Simulation summary

Zr$_{3}$Fe$_{2}$Ir (P4/mmm) by r²SCAN => volume scaling exponent of the magnetic moment 3.89, K 130 GPa
Sc$_{7}$Ru$_{2}$Te$_{2}$ (Imm2) by r²SCAN => volume scaling exponent of the magnetic moment 1.10, K 80.0 GPa